{"formula": "monoclinic LaAg₂F₆", "sg": "C2/m, monoclinic", "xc": "r2SCAN meta-GGA", "plasma energy [eV]": 0.97, "RMS Fermi velocity [×10⁵ m/s]": 1.30, "bulk resistivity × electron mean free path [×10⁻¹⁶ Ω m²]": 69.2, "lowest plasma frequency ωp [eV]": 0.21, "largest principal value of ωp [eV]": 1.64, "ρ × λ (best axis) [×10⁻¹⁶ Ω m²]": 24.4}
{"formula": "Cu₂O(111) (Pn3̄m)/RuAs₂(010) (Pnnm) interface", "xc": "r2SCAN+rVV10", "work of separation [J m⁻²]": 1.71, "shortest interfacial contact distance [Å]": 2.31, "interfacial dipole [eV]": -0.28}
{"formula": "trigonal KNa₁₃Ra₇Ba₁₄Hg₇As₁₄S₁₄", "sg": "P3, trigonal", "xc": "HSE06 hybrid DFT", "calculated energy gap [eV]": 1.62}
{"formula": "Na4Al2Sc2Te5Se3", "sg": "Cm", "xc": "DFT (PBEsol)", "calculated energy gap [eV]": 0.21}
{"formula": "rhombohedral Mg₂Pd₄SnSb", "sg": "R3̄m, rhombohedral", "xc": "r2SCAN meta-GGA", "formation energy from the elements [eV per atom]": -0.63}
{"formula": "monoclinic IrSbSe", "sg": "P2₁/c, monoclinic", "xc": "r2SCAN meta-GGA", "number of electrons in occupied 4p states per Se atom": 4.4, "normalized first moment of the occupied Se 4p projected density of states about the VBM [eV]": -4.34}
{"formula": "monoclinic LiCm₂RuO₆", "sg": "P2₁/c, monoclinic", "case": "Ru-99 Moessbauer spectrometry", "xc": "r2SCAN meta-GGA", "Ru isomer shift relative to Ru metal [mm/s]": 0.04, "ruthenium nuclear quadrupole coupling e²Qq [mm/s]": 0.12, "Vzz(Ru) [×10²¹ V/m²]": 1.57, "ruthenium electric field gradient (EFG) asymmetry parameter": 0.45}
{"formula": "orthorhombic YNbB₄", "sg": "Immm, orthorhombic", "xc": "r2SCAN meta-GGA", "plasma energy [eV]": 4.08, "RMS Fermi velocity [×10⁵ m/s]": 7.08, "bulk resistivity × electron mean free path [×10⁻¹⁶ Ω m²]": 21.9, "lowest plasma frequency ωp [eV]": 4.04, "largest principal value of ωp [eV]": 4.12, "ρ × λ (best axis) [×10⁻¹⁶ Ω m²]": 20.9}